Simulation summary

* orthorhombic Ca₃ZnIn (space group Cmcm): r2SCAN unscreened plasma frequency 3.60 eV, root mean square (RMS) electron velocity on the Fermi surface 4.92 ×10⁵ m/s, ρ·λ 19.9 ×10⁻¹⁶ Ω m², minimum plasma energy ħω_p 3.55 eV, ω_p,max 3.66 eV, ρ × λ (best axis) 19.2 ×10⁻¹⁶ Ω m²
* D022 TiAl3 (space group I4/mmm): r2SCAN unscreened plasma frequency 4.41 eV, root mean square (RMS) electron velocity on the Fermi surface 5.45 ×10⁵ m/s, ρ·λ 14.4 ×10⁻¹⁶ Ω m², minimum plasma energy ħω_p 4.14 eV, ω_p,max 4.54 eV, ρ × λ (best axis) 14.1 ×10⁻¹⁶ Ω m²